Calculations on C9H7AgBF4N7 (P21/m) with hybrid DFT (HSE06) yield a calculated band gap of 3.2 eV.

With r2SCAN+rVV10, we obtain for Cs2PrBiS4 (P2/m) (remark: 4f levels left out) a calculated band gap of 2.2 eV.

Calculations on C5H5BO4 (P21/c) with rVV10 yield a calculated band gap of 2.4 eV.

With hybrid DFT (HSE06), we obtain for MgPa8S17 (C2/m) a calculated band gap of 1.6 eV.